r²SCAN+rVV10 run on Ba₂IrZnN [P4/mmm] finished: energy above the convex hull = 47 meV atom⁻¹, atomisation energy per atom = 4.21 eV atom⁻¹, electronic density of states at the Fermi level N(E_F) = 0.44 per eV per atom, band-structure Sommerfeld coefficient γ_band = 5.20 mJ/(mol K²), D_calc = 7.28 g/cm³, SOC-corrected formation energy = -0.494 eV atom⁻¹
r2SCAN run on Y4AsP3 [Cmmm] finished: energy above the convex hull = 4 meV atom⁻¹, atomisation energy per atom = 5.54 eV atom⁻¹, electronic density of states at the Fermi level N(E_F) = 0.07 per eV per atom, band-structure Sommerfeld coefficient γ_band = 1.36 mJ/(mol K²), D_calc = 4.65 g/cm³
r²SCAN+rVV10 run on BaCrTe₃ [Pbcm] finished: energy above the convex hull = 66 meV atom⁻¹, atomisation energy per atom = 3.71 eV atom⁻¹, electronic density of states at the Fermi level N(E_F) = 0.19 per eV per atom, band-structure Sommerfeld coefficient γ_band = 2.25 mJ/(mol K²), D_calc = 6.20 g/cm³, SOC-corrected formation energy = -1.010 eV atom⁻¹
r²SCAN+rVV10 run on GdScSb [P4/nmm] finished: energy above the convex hull = 0.0 meV atom⁻¹, atomisation energy per atom = 4.78 eV atom⁻¹, electronic density of states at the Fermi level N(E_F) = 0.52 per eV per atom, band-structure Sommerfeld coefficient γ_band = 3.63 mJ/(mol K²), D_calc = 6.92 g/cm³, SOC-corrected formation energy = -1.011 eV atom⁻¹
r2SCAN run on YPd6Zn6 [Immm] finished: energy above the convex hull = 58 meV atom⁻¹, atomisation energy per atom = 3.48 eV atom⁻¹, electronic density of states at the Fermi level N(E_F) = 0.38 per eV per atom, band-structure Sommerfeld coefficient γ_band = 11.7 mJ/(mol K²), D_calc = 9.44 g/cm³
r2SCAN run on ScHfTa2C4 [P2/m] finished: energy above the convex hull = 0.0 meV atom⁻¹, atomisation energy per atom = 8.00 eV atom⁻¹, electronic density of states at the Fermi level N(E_F) = 0.19 per eV per atom, band-structure Sommerfeld coefficient γ_band = 3.52 mJ/(mol K²), D_calc = 11.25 g/cm³, SOC-corrected formation energy = -0.901 eV atom⁻¹
r2SCAN run on MgCu [R3̄m] finished: energy above the convex hull = 48 meV atom⁻¹, atomisation energy per atom = 2.87 eV atom⁻¹, electronic density of states at the Fermi level N(E_F) = 0.44 per eV per atom, band-structure Sommerfeld coefficient γ_band = 2.06 mJ/(mol K²), D_calc = 4.67 g/cm³
r2SCAN run on SrIrIn [C2/m] finished: energy above the convex hull = 13 meV atom⁻¹, atomisation energy per atom = 4.26 eV atom⁻¹, electronic density of states at the Fermi level N(E_F) = 0.68 per eV per atom, band-structure Sommerfeld coefficient γ_band = 4.83 mJ/(mol K²), D_calc = 8.73 g/cm³, SOC-corrected formation energy = -0.478 eV atom⁻¹